Simulation summary

In experiments on As2TeSe2 (amorphous), the optical gap is 1.01 eV (optical absorption edge). As2TeSe2 [R3m, rhombohedral] was studied in r2SCAN+rVV10, where its calculated band gap equals 0.65 eV.

AgCdVO4 [P-421m, tetragonal] was studied in TASK, where its calculated band gap equals 2.59 eV.

Within PBE, LaMgIrSi2 [P4/nmm, tetragonal] is found to have a calculated band gap of 0.00 eV.

β-NaGaO2 was studied in PBE, where its calculated band gap equals 2.86 eV.

Within LDA, WTaAl2 [P4/mmm, tetragonal] is found to have a calculated band gap of 0.00 eV.

In3SnTeBr3 [Pmm2, orthorhombic] was studied in HSEsol, where its calculated band gap equals 0.69 eV.

Experimentally, PbS (Fm-3m) has a band gap of 0.4 eV (298 K). Within PBEsol, galena (PbS) is found to have a calculated band gap of 0.39 eV.

Experimentally, unstrained Mg2Si (antifluorite, Fm-3m) has a band gap of 0.77 eV (0 K). Within HSE03, antifluorite Mg2Si (uniaxial strain ε = -1.2% along [111]) is found to have a calculated band gap of 0.37 eV.

In experiments on ScN (Fm-3m), the band gap is 0.9 eV. Within PBEsol, cubic ScN is found to have a calculated band gap of 0.00 eV.

CrNi7C [F-43m, cubic] was studied in PBE, where its calculated band gap equals 0.00 eV.

Within PBEsol, TiNiSi4 [R-3m, rhombohedral] (uniaxial strain ε = -1% along [11-20]) is found to have a calculated band gap of 0.00 eV.

Within LDA, a MoAl12(0 0 1) slab [Im-3, cubic] (slab thickness = 3.8 Å) is found to have a calculated band gap of 0.00 eV.